Calculated properties

Calculations on Hf2TiTaN4 (P2/m) with PBE yield a cell volume of 87.62 Å³ and a number of atoms in the cell of 8.

Calculations on Ga4NPAs2 (I-4, No. 82) with PET-OMAD-S (machine-learned potential) yield a unit cell volume of 297.2 Å³ and a number of formula units Z of 2.